Calculated properties

When K4NpO5 (P-1) is calculated with r²SCAN+U, the energy above hull is 0.0 meV/atom and the density is 4.43 g/cm³. We ran r²SCAN+rVV10 on niobium (110) (Im-3m)/SrAgP (10-10) (P63/mmc) and found that its shortest distance across is 2.43 Å and its interface dipole is 1.04 eV. When a two-dimensional structure of MoReS4 (Pm, No. 6) (2-layer) is calculated with rev-vdW-DF2 (remark: doubtful: the gap is so narrow that the bands may be inverted), the mean electron effective mass is 1.13 m_e. We ran r²SCAN with spin–orbit coupling on NiPd2 (I4/mmm, No. 139) and found that its orbital moments (spins along c, Ni) is 0.064 μB, its orbital moments (spins along a, Ni) is 0.078 μB and its orbital moments (spins along a, Pd) is 0.031 μB. Experiment gives KAlSiO4 (kalsilite, hexagonal, P63) a density of 2.61 g/cm³ (specific gravity of mineral). We ran r2SCAN on kalsilite KAlSiO4 (P31c, No. 159) and found that its energy above hull is 0.0 meV/atom, its cohesive energy is 5.95 eV/atom and its density is 2.61 g/cm³. We ran PET-OMat-S (machine-learned potential) on ordered Hg0.25Cd0.75S0.25Te0.75 (R3m, No. 160) and found that its formation energy is -0.40 eV/atom. When LaAuO2 (Immm, No. 71) is calculated with r2SCAN, the static dielectric constant is 12.1. When AuIn2 (Fm-3m) (at 300 K) is calculated with r2SCAN, the median free path (heat carriers) is 22 nm, the median speed (heat carriers) is 1.4 km/s and the median lifetime (heat carriers) is 13 ps. When the complex formed by gallium on the zirconium site and aluminum on the zirconium site in m-zirconium dioxide is calculated with HSE06 (remark: the host may rearrange around Al_Zr–Ga_Zr(+1)), the transition level above valence band (+1/0) is 0.53 eV and the transition level below conduction band (+1/0) is 4.68 eV. When Rb2U3O8(IO3)4 (P-1, No. 2) is calculated with r2SCAN, the elastic constant (C45) is -1.0 GPa, the elastic constant (C46) is 1.0 GPa and the elastic constant (C56) is -4.0 GPa. We ran r²SCAN+rVV10 on Ge3SbSe6 (P21/m, No. 11) and found that its elastic constant (C46) is 9.2 GPa. We ran r2SCAN on TaMnFe2C (P4/mmm, No. 123) and found that its unscreened plasma energy of free electrons is 2.26 eV, its least unscreened plasma energy over polarisations is 1.49 eV, its lowest plasmon is 12.34 eV, its sunlight absorbed by an opaque piece is 45 %, its daylight through a 10 nm film is 16 % and its width of hyperbolic range is 0.00 eV. When MoAu6Al (P4/mmm, No. 123) is calculated with r2SCAN (remark: not the ground state), the net magnetic moment is 0.38 μB/atom. When VTi5ZrN7 (R3m) is calculated with PBEsol, the volume is 9.5 Å³/atom. When La3Te2S (P-3m1, No. 164) is calculated with r²SCAN+rVV10, the field gradient Vzz (Te) is 2.52 ×10²¹ V/m², the field gradient's asymmetry (Te) is 0.00, the field gradient Vzz (S) is -0.57 ×10²¹ V/m², the field gradient's asymmetry (S) is 0.00, the quadrupole coupling size (S) is 0.949 MHz and the highest NQR line (S) is 0.475 MHz. When Ca2ZnRhO6 (C2/m, No. 12) is calculated with r2SCAN, the mean electron effective mass is 2.00 m_e. We ran r2SCAN on Li5URh6 (Cmmm) and found that its volume is 13.3 Å³/atom. We ran HSE06 on Sc2HfRu3Si3 (Amm2) and found that its volume is 15.3 Å³/atom. We ran r2SCAN on Sc2BiAs (P63/mmc, No. 194) and found that its net magnetic moment is 0.00 μB/atom. When Au3InGaSn (P21/m, No. 11) is calculated with r2SCAN, the absorption of a small sphere in water (400 to 700 nm) is 9.0 μm²/μm³ and the absorption of a small sphere in water (700 to 1350 nm) is 2.1 μm²/μm³. When yttrium pyrosilicate (P21/m, No. 11) is calculated with r2SCAN, the mean phonon frequency (Y) is 185 cm-1, the mean phonon frequency (Si) is 595 cm-1 and the mean phonon frequency (O) is 488 cm-1. When CuTaPS5 (P-1, No. 2) is calculated with r²SCAN+rVV10, the shear modulus is 15.9 GPa, the Young's modulus is 39.9 GPa, the Poisson ratio is 0.25, the density is 4.29 g/cm³, the hydrostatic bulk modulus is 21.9 GPa and the universal anisotropy index is 4.2. When ordered MgSi0.5Ge0.5O3 (C2/m, No. 12) is calculated with LAK (remark: doubtful: it includes the strain energy of another functional's geometry), the formation energy is -2.53 eV/atom. In experiments on BaFe4Sb12 (Im-3), the band gap is 0 eV (filled skutterudite, a metal, no gap). When filled skutterudite BaFe4Sb12 is calculated with r²SCAN+DMFT at 600 K with no U on the anions and a fixed double counting, the daylight transmittance of a metal's 10 nm film by DMFT is 12 %, the paramagnet's gap in DMFT's optics is 0.0 eV, the weight of the conductivity under 0.5 eV by DMFT, as a share of the bands' is 72 %, the absorption coefficient at 5000 nm by DMFT is 14.3 per μm, the reflectance at 5000 nm by DMFT is 71 % and the solar absorptance of a flat surface by DMFT is 44.9 %.